S1 Te1 Ti1 [P$\bar{3}$m1], -4.5% (0001) biaxial strain, out-of-plane dimension fixed by r2SCAN+rVV10 -> density of electronic states g(E) within roughly 0.2 eV on either side of the Fermi level 0.468 states/eV per atom, elastic strain energy 43.36 meV/atom, avg. in-plane stress (+ = tension) -7.300 GPa
Te6 Ti1 Zr2 [C2/m], isolated sheet, 2 monolayers by r2SCAN+D3(BJ) -> density of electronic states g(E) within roughly 0.2 eV on either side of the Fermi level 0.281 states/eV per atom
B6 Nb1 Sc2 [P6/mmm], shear strain of +5.4% between the [11$\bar{2}$0] and [1$\bar{1}$00] directions by SCAN+rVV10 -> density of electronic states g(E) within roughly 0.2 eV on either side of the Fermi level 0.177 states/eV per atom, elastic strain energy 23.14 meV/atom, τ 14.51 GPa
BaMg2LaFe [P4/mmm], +2% biaxial strain in the (001) plane, other dimensions held by LAK -> density of electronic states g(E) within roughly 0.2 eV on either side of the Fermi level 0.821 states/eV per atom
Fe3CoAl4 [P4/mmm] by WC -> density of electronic states g(E) within roughly 0.2 eV on either side of the Fermi level 0.874 states/eV per atom, spin polarization P close to the Fermi level -67.75 %, maximum local spin moment 0.747 μ_B
(100)-oriented In1 Zr2 surface [C2/m], 11.5 Å slab by PBEsol -> density of electronic states g(E) within roughly 0.2 eV on either side of the Fermi level 0.991 states/eV per atom
Pt1 Se3 Te1 V1 [Cm], +3% isotropic strain within the (100) plane by rev-vdW-DF2 (remark: doubtful: the average over energy may be far from the value at the Fermi level itself, and can even change the other way) -> density of electronic states g(E) within roughly 0.2 eV on either side of the Fermi level 0.424 states/eV per atom, spin polarization P close to the Fermi level 42.09 %
Li1 Pt2 Ru1 [P4/mmm], same cell size and shape as RuPt$_{2}$Au by optPBE-vdW -> density of electronic states g(E) within roughly 0.2 eV on either side of the Fermi level 1.017 states/eV per atom, mean carrier speed at the Fermi energy 3.651 10⁵ m/s
Hf1 Mg1 Pt2 Sr1 [I$\bar{4}$m2] by PBEsol -> density of electronic states g(E) within roughly 0.2 eV on either side of the Fermi level 0.633 states/eV per atom, isotropic shear modulus μ (Hill approximation) 28.17 GPa, isotropic Young's modulus in the Voigt–Reuss–Hill (VRH) scheme 76.78 GPa, stiffness matrix element C11 117.4 GPa, stiffness matrix element C12 74.55 GPa, stiffness matrix element C13 78.49 GPa
Hf1 In1 N4 Zr2 [P2/m] by r2SCAN -> density of electronic states g(E) within roughly 0.2 eV on either side of the Fermi level 0.325 states/eV per atom, isotropic shear modulus μ (Hill approximation) 127.2 GPa, isotropic Young's modulus in the Voigt–Reuss–Hill (VRH) scheme 324.2 GPa, Hill-averaged Poisson ratio 0.275, speed of sound (longitudinal, polycrystalline) 6.708 km s⁻¹, S-wave velocity of the polycrystalline material 3.740 km s⁻¹
TaRuRhGe [I-4m2] by r2SCAN -> density of electronic states g(E) within roughly 0.2 eV on either side of the Fermi level 0.250 states/eV per atom, mean carrier speed at the Fermi energy 3.586 10⁵ m/s
Ir1 La1 Lu5 Te2 [Amm2] by HSE06 -> density of electronic states g(E) within roughly 0.2 eV on either side of the Fermi level 0.639 states/eV per atom